Computed values

L12 NbRu3 (space group Pm-3m, #221), uniaxial [001] strain of +1% | HSE06 (remark: without LO-TO splitting) | highest optical phonon frequency at Γ: 200 1/cm
alpha-LiNbWO6 | r2SCAN (remark: without LO-TO splitting) | highest optical phonon frequency at Γ: 975 1/cm
InGa5B2Sb8 (space group R3m, #160), uniaxial [11-20] strain of -1% | PBEsol (remark: without LO-TO splitting) | highest optical phonon frequency at Γ: 545 1/cm
Ag2HgO2 (space group P43212, #96) | HSEsol (remark: without LO-TO splitting) | highest optical phonon frequency at Γ: 612 1/cm
LiScS2 (space group I41/amd, #141) | PBEsol (remark: without LO-TO splitting) | highest optical phonon frequency at Γ: 302 1/cm
Bi3InO6 (space group Cmc21, #36) | r2SCANh (remark: without LO-TO splitting) | highest optical phonon frequency at Γ: 594 1/cm
PtPdSi2 (space group P21/m, #11) | optB88-vdW (remark: without LO-TO splitting) | highest optical phonon frequency at Γ: 379 1/cm
Hg4ZnTe5 (space group R-3m, #166) | PET-OMat-S (machine-learned potential) (remark: without LO-TO splitting) | highest optical phonon frequency at Γ: 97 1/cm
AgCuMgSnTe4 (space group I-4, #82) | r2SCAN (remark: without LO-TO splitting) | highest optical phonon frequency at Γ: 254 1/cm
Cd2MgSeTe2 (space group Imm2) | r2SCAN (remark: without LO-TO splitting) | highest optical phonon frequency at Γ: 265 1/cm
YLa2Al2 (space group Cmmm, #65) | PBEsol (remark: without LO-TO splitting) | highest optical phonon frequency at Γ: 342 1/cm
Ga6AlNSb6 (space group Imm2, #44) | PET-OMAD-S (machine-learned potential) (remark: without LO-TO splitting) | highest optical phonon frequency at Γ: 527 1/cm